First-principles data

Task: estimate the TASK result for HfSrP₂ in R3m, #160.
Answer: DOS near E_F (about ±0.4 eV) 0.060 states/eV per atom

Task: estimate the r2SCAN+rVV10 result for ZnRbSbTe₃ in Cmcm, #63.
Answer: mean net atomic charge of Rb from Bader analysis 0.79 e, mean net atomic charge of Zn from Bader analysis 0.54 e, mean net atomic charge of Sb from Bader analysis 0.71 e and mean net atomic charge of Te from Bader analysis -0.68 e

Task: estimate the r2SCAN with spin–orbit coupling result for n-type carriers in Al₂Ca₄Si₂O₁₁ in C2, #5.
Answer: maximum PF/τ at 600 K with a Seebeck coefficient of at least 100 μV/K in magnitude 8.0 ×10¹⁰ W/(m K² s) and maximum PF/τ at 900 K with a Seebeck coefficient of at least 100 μV/K in magnitude 16 ×10¹⁰ W/(m K² s)

Task: estimate the r2SCAN+U result for CuTi3Sn2(PO4)6 in P1.
Answer: elastic constant C45 -18.0 GPa, elastic constant C46 13.6 GPa and elastic constant C56 1.9 GPa

Q: What does DFT (r2SCAN) give for NbPt9Ga2 in P4/mmm?
A: The volume-normalized absorption cross section of a small nanosphere in water (400–700 nm) is 8.1 μm²/μm³ and the volume-normalized absorption cross section of a small nanosphere in water (700–1350 nm) is 2.6 μm²/μm³.

Q: What does DFT (r2SCAN) give for the (112̄0) surface of ordered ZnSe₀.₈S₀.₂ in R3m, #160?
A: The valence band maximum below the vacuum level is 6.02 eV.

Q: What does r2SCAN+U give for Sr4FeSnO8 in P4/mmm?
A: The T_lum (film thickness 10 nm) is 85 %, the hyperbolic window width is 0.25 eV and the interband ε_2 averaged over 800–2500 nm is 0.97.

Task: estimate the r2SCAN with HSE06 band edges result for Ce replacing Ga (Ce_Ga) in α-GaF₃.
Answer: ZPL position for hole capture by a center of charge 0 4.84 eV, Franck-Condon shift d_FC for capture of a hole by a center of charge 0 1.38 eV, mean energy of the phonons coupled to hole capture by a centre of charge 0 65 meV, Huang–Rhys factor (lower bound) for hole capture in the 0 charge state 21.2, classical hole capture barrier (q = 0) 2.16 eV and E_em (radiative h⁺ capture, initial charge 0) 3.46 eV

Task: estimate the DFT-PBEsol result for SnAuSb₂ in I4̄2d, #122.
Answer: DOS near E_F (about ±0.4 eV) 0.439 states/eV per atom

Task: estimate the DFT (r2SCAN) result for PtPdBaAs₂ in I4/mmm, #139.
Answer: DOS at the Fermi level 0.39 per eV per atom

Q: What does r2SCAN+rVV10 with dielectric-dependent hybrid r2SCAN band edges give for a film of ZnO(112̄0) (P6₃mc) on ZnS(100) (F4̄3m) (remark: this method missed its lab check)?
A: The VBO (film − the substrate) is -0.74 eV and the CBO (film − the substrate) is -1.34 eV.
In the lab, the interface of ZnS with ZnO shows a valence band offset of 1.7 eV (ZnS's edge is the higher, film, 298 K, UPS) and a conduction band offset of 2.15 eV (ZnS's edge is the higher, film, 298 K, derived from measured valence offset and bandgap difference, UPS plus bandgaps).

Task: estimate the evGW0@r2SCAN result for B2SbAs in Cm.
Answer: calculated smallest valence-to-conduction band gap at the same k-point 1.305 eV

Task: estimate the PET-OMat-S (machine-learned potential) result for LiKRbP in P6₃mc, #186.
Answer: lowest optical-branch frequency at the BZ center (negative for an imaginary mode) 27.79 cm-1

Task: estimate the hybrid DFT (HSE06) result for Sc₂CF₂ in P3̄m1, #164.
Answer: calculated smallest valence-to-conduction band separation at the same k-point 2.38 eV

Task: estimate the r2SCAN+rVV10 result for PuU₂Rb₃S₆ in C2/m, #12.
Answer: site-resolved magnetic moment (U) 2.50 Bohr magnetons and site-resolved magnetic moment (Pu) 4.89 Bohr magnetons

Task: estimate the DFT-PBEsol result for D019 Al₃Y.
Answer: volume 19.2 Å³ per atom

Q: What does DFT (r2SCAN) give for the (0001) surface of Hf₅Si₃N in P6₃/mcm, #193 (top layer half a plane of Hf₂N, then Hf₃Si₃)?
A: The displacement of surface hafnium atoms away from the middle of the slab is 0.00 Å and the displacement of surface nitrogen atoms away from the middle of the slab is -0.37 Å.

Q: What does r2SCAN+rVV10 give for the V₃Sn(111) (Pm3̄n)/Dy(0001) (P6₃/mmc) interface?
A: The work of separation is 3.16 J/m², the shortest nearest-neighbor distance across the interface is 2.91 Å and the contact potential is 0.67 eV.

Task: estimate the HSE06 with spin–orbit coupling result for electrons in LaSnF7 in P21/c.
Answer: absolute Seebeck coefficient S(T = 300 K) at doping level N = 1e+18 cm⁻³ -468 μV/K, absolute Seebeck coefficient S(T = 300 K) at doping level N = 1e+19 cm⁻³ -274 μV/K and absolute Seebeck coefficient S(T = 300 K) at doping level N = 1e+20 cm⁻³ -110 μV/K

Task: estimate the DFT (r2SCAN) result for Zr₃RhS₆ in R3̄, #148.
Answer: ρλ figure of merit along the worst transport axis 82.6 ×10⁻¹⁶ Ω m²

Q: What does DFT-PBEsol give for Ge₃Si₁₁ in R3m, #160?
A: The lowest optical-branch frequency at the BZ center (negative for an imaginary mode) is 51.91 cm-1, the lattice thermal conductivity (κ_xx + κ_yy + κ_zz)/3 at 300 K is 54.98 W/(m·K), the κ_ph(300 K) perpendicular to the c axis is 60.96 W/(m·K), the c-axis κ_lat at 300 K is 43.03 W/(m·K) and the average κ_L at 300 K (isotopically pure) is 61.02 W/(m·K).

Task: estimate the hybrid DFT (HSE06) result for the F–vacancy complex (F_O–V_Hf) in ferroelectric orthorhombic HfO₂ (remark: the host may rearrange around F_O–v_Hf(0); F_O–v_Hf can rearrange into a lower defect; the host may rearrange around v_Hf(-1); v_Hf can rearrange into a lower defect).
Answer: pair binding energy (positive means attraction) for (F_O–V_Hf)[0] formed from F_O[+1] + V_Hf[-1] 1.04 eV

Q: What does DFT (r2SCAN) give for CuNa₄TeO₆ in P2/c, #13?
A: The bulk modulus is 76 GPa.

Task: estimate the DFT (r2SCAN) result for Zn₃FeSc₂ in R3̄m, #166.
Answer: free-carrier plasma frequency 3.99 eV, square root of the mean-square Fermi velocity 3.94 ×10⁵ m/s, ρλ 13.7 ×10⁻¹⁶ Ω m², minimum plasma energy ħω_p 3.68 eV, maximum plasma frequency 4.13 eV and best-axis ρλ 12.7 ×10⁻¹⁶ Ω m²

Q: What does r2SCAN with HSE06 band edges give for a Sr interstitial (Srᵢ) in Y₂SrO₄ in Cmcm, #63 (remark: further charges may be stable)?
A: The double donor level (+2/+1) above E_v is 4.58 eV, the double donor level (+2/+1) below E_c is 0.12 eV, the donor level (+1/0) above E_v is 4.67 eV and the donor level (+1/0) below E_c is 0.03 eV.

Task: estimate the r2SCAN+rVV10 with HSE06 band edges result for a film of RuTe₂(100) (Pa3̄) on BaAgP(101̄0) (P6₃/mmc).
Answer: VBO (film − the substrate) -0.953 eV and CBO (film − the substrate) -0.987 eV

Task: estimate the DFT (r2SCAN) result for Ag₅S₂F in Cm, #8.
Answer: reflectivity at 450 nm 27 %, reflectivity at 550 nm 30 %, reflectivity at 633 nm 31 % and reflectivity at 650 nm 31 %

Task: estimate the DFT (r2SCAN) result for InCu in P6/mmm, #191.
Answer: elastic constant C11 142 GPa, elastic constant C12 80.5 GPa, elastic constant C13 48.4 GPa, elastic constant C33 159 GPa and elastic constant C44 35.9 GPa

Q: What does DFT (r2SCAN) give for the (112̄0) surface of Ag₂AuPt in R3̄m, #166 (8.4 Å thick layer) (remark: doubtful)?
A: The DOS near E_F (about ±0.2 eV) is 0.579 states/eV per atom.

Q: What does PBEsol+DMFT give for Ga₂Nb₆C in P4/mmm, #123?
A: The largest screened d-shell local moment in the paramagnetic phase is 0.114 Bohr magnetons, the largest instantaneous d-electron local moment is 1.725 Bohr magnetons and the effective mass enhancement is 1.111.

Task: estimate the DFT-PBEsol result for CdCaPH in P6₃mc, #186.
Answer: lowest optical-branch frequency at the BZ center (negative for an imaginary mode) 69.79 cm-1, average high-frequency dielectric constant 8.806 and polarization-averaged long-wavelength refractive index 2.967

Q: What does WC give for TaCu₂LiSeS₃ in Cm, #8?
A: The effective mass of electrons is 1.06 m₀.